First-principles data

Formula & Space group & Theory & R2SCAN gap without the coupling [eV] \\
\hline
C$_{4}$HN$_{5}$ & P2$_{1}$/c & DFT-r2SCAN & 4.20 \\